Compound, Space group, Theory, Result
hafnium vanadium nitride (Hf₂V₂N₃), "R3m, rhombohedral", MACE-MPA-0 (machine-learned potential), "cell volume V (hexagonal axes, 21 atoms) 237.6 Å³"
BeCN₂, "I4̄m2, tetragonal", rev-vdW-DF2, cell volume V 75.92 Å³; number of formula units Z 2
Ru₈SiGe₇, "R3, rhombohedral", PBEsol, cell volume V (hexagonal axes) 668.9 Å³; number of formula units Z 3; volume per atom 13.94 Å³
cubic perovskite CaSnO3, Pm-3m, vdW-DF2, cell volume V 71.78 Å³; number of atoms in the cell 5
La₂Ge₂Si, "C2/m, monoclinic", r2SCAN, cell volume V 494.6 Å³; number of formula units Z 4; volume per atom 24.73 Å³
In₃Al₂Sb₂As₃, "R3m, rhombohedral", HSE06, "cell volume V (hexagonal axes, 30 atoms) 861.6 Å³"
cesium barium tungsten oxide (Cs₂BaW₂O₈), "R3̄m, rhombohedral", r2SCAN, cell volume V (hexagonal axes) 778.4 Å³; number of formula units Z 3
magnesium manganese germanide (MgMn₆Ge₆), "P6/mmm, hexagonal", PET-OMat-S (machine-learned potential), cell volume V 185.3 Å³; number of atoms in the cell 13